PBEsol gives rocksalt lithium chloride ((110) in-plane biaxial strain of +3%) a lowest zone-centre optic mode frequency (negative when imaginary) of 141.1 1/cm.
HSE06 predicts that LuK3Br6 in P21/c has a computed lowest direct bandgap of 5.88 eV.
r2SCAN gives Rh3SrO6 in P-31m (remark: the magnetic order is undecided) a largest local moment of 0.25 μ_B, a net magnetization of 0.00 T, an absolute DOS spin polarization at EF of 0.0 % and a magnetic energy difference ΔE = E_other − EFM (lowest-energy other order) of -1 meV per magnetic atom.
r2SCAN predicts that Li7Si2O10As in Cm has an atomic volume of 9.9 Å3/atom.
r2SCAN predicts that CoMg2H7 in Fm-3m has a theoretical density of 2.91 g/cm³, an E_hull (compound itself excluded from the hull) of 154 meV atom⁻¹ and a cohesion energy of 2.55 eV/atom.
evGW0 predicts that AlAgCs2C6 in Imm2 has a computed band gap of 5.65 eV.
LDA gives L12 Pd3Ti (remark: doubtful) an electronic DOS in a window of about ±0.2 eV centered on the Fermi energy of 0.315 states/eV per atom.
PBE+D3(BJ) gives a 2D sheet of ordered MoTe0.5S1.5 in Cm (N = 2 layers) a cleavage energy Ecl of 0.63 J/m².
PBEsol gives Nb2TiCN2 in P-6m2 a lowest zone-centre optic mode frequency (negative when imaginary) of 140.9 1/cm, a phonon resistivity ρph perpendicular to c at room temperature of 30.59 μΩ·cm, a phonon contribution to the c-axis resistivity at room temperature of 43.75 μΩ·cm, an electron-phonon coupling strength λ of 0.631 and a mean free path of electrons at room temperature of 3.241 nm.
As measured, InSeBr (CdCl2 type, R-3m) has a density of 5.11 g/cm³ (experimental density, not X-ray). r²SCAN+rVV10 gives InSeBr in P21/m a theoretical density of 5.35 g/cm³ and a cohesion energy of 3.09 eV/atom.
PBE predicts that Na4CO4 in I-42m has a theoretical density of 2.08 g/cm³, an E_hull (compound itself excluded from the hull) of 155 meV atom⁻¹ and a cohesion energy of 4.15 eV/atom.
PBEsol predicts that InLi2Mg in Fm-3m has an elastic tensor component C44 of 44.09 GPa and a Poisson's ratio (Hill) of 0.214.